According to DFT (LDA), tetragonal FePtAuCu (space group I-4m2, tetragonal) has a unit-cell volume (Z = 2) of 108.4 Å³ and a volume per atom of 13.55 Å³.
At the DFT-r2SCAN level, CrTa2Se4 (space group C2/m) shows a conventional cell volume (Z = 2) of 277.3 Å³.
At the MACE-MPA-0 (machine-learned potential) level, monoclinic Zr2IrZn (space group P21/m, monoclinic) shows a unit cell volume of 151.7 Å³, a number of formula units Z of 2 and a volume per atom of 18.96 Å³.
At the DFT-r2SCAN level, Y2Rh3Si (space group R-3m) shows a cell volume (hexagonal axes, Z = 3) of 309.8 Å³.
At the DFT-PBEsol level, cadmium metagermanate ilmenite shows a conventional cell volume (hexagonal axes) of 340.8 Å³, a number of formula units Z of 6 and a volume per atom of 11.36 Å³.
According to PET-OMat-S (machine-learned potential), trigonal Fe3Co2Mn (space group P-3m1, trigonal) has a cell volume of 67.33 Å³ and a number of atoms in the cell of 6.
At the HSE06+D3 level, ErPdSb (space group F-43m) shows a volume of the conventional unit cell of 262.6 Å³ and a number of formula units Z of 4.
At the DFT-r2SCAN level, tetragonal Ca5Ni16H19 (space group P4/mmm, tetragonal) shows a cell volume (Z = 1) of 342.8 Å³.
According to DFT-r2SCAN, monoclinic CsCaWReO8 (space group P2/c, monoclinic) has a volume of the unit cell of 389.3 Å³ and a number of formula units Z of 2.
At the MACE-MPA-0 (machine-learned potential) level, cubic MnCo3 (space group Pm-3m, cubic) (remark: not the ground state) shows a volume of the unit cell (4 atoms) of 44.94 Å³.
At the DFT-HSE06 level, monoclinic BaAu2SiSe2Te2 (space group C2, monoclinic) shows a unit-cell volume of 499.8 Å³ and a number of formula units Z of 2.
According to DFT-r2SCAN, triclinic K4(CO3)(O2) (space group P-1, triclinic) has a volume of the unit cell (Z = 2) of 358.4 Å³.
According to DFT-r2SCAN, Zn2SbTe (space group Amm2) has a unit-cell volume (Z = 2) of 191.1 Å³.
According to PET-OMat-S (machine-learned potential), CrS (space group P63/mmc) (remark: not the ground state) has a cell volume V of 59.46 Å³ and a number of formula units Z of 2.
According to DFT-r2SCAN, tetragonal Fe2Pd3Au (space group P4/mmm, tetragonal) has a cell volume (Z = 1) of 87.40 Å³.
At the DFT-r2SCAN level, hexagonal YCuSi (space group P-62m, hexagonal) shows a unit cell volume (9 atoms) of 161.7 Å³.
According to DFT-r2SCAN, glaserite-type K3Na(SeO4)2 (space group P-3m1) has a unit cell volume (14 atoms) of 220.9 Å³.
At the DFT-PBEsol level, monoclinic Zn4S3Te (space group Cm, monoclinic) shows a unit cell volume of 339.9 Å³ and a number of atoms in the cell of 16.
According to DFT-PBE, tetragonal iron disilicide (space group P4/mmm, tetragonal) has a cell volume of 37.55 Å³ and a number of formula units Z of 1.
At the DFT-PBE level, NaLiSbNbS6 (space group R3) shows a conventional cell volume (hexagonal axes) of 763.7 Å³ and a number of atoms in the cell of 30.
At the DFT-PBEsol level, monoclinic HfNb2WC4 (space group Cm, monoclinic) shows a volume of the unit cell (Z = 2) of 176.7 Å³.
At the DFT-r2SCAN level, tetragonal Sc2VN3 (space group I4/mmm, tetragonal) shows a unit cell volume (Z = 2) of 126.6 Å³.
At the r2SCAN+rVV10 level, tetragonal CsKCa2Bi2 (space group P4mm, tetragonal) shows a cell volume V of 255.0 Å³ and a number of atoms in the cell of 6.
According to DFT-r2SCAN, triclinic Li8Ag31AuF40 (space group P1, triclinic) has a conventional cell volume of 1026 Å³, a number of atoms in the cell of 80 and a volume per atom of 12.82 Å³.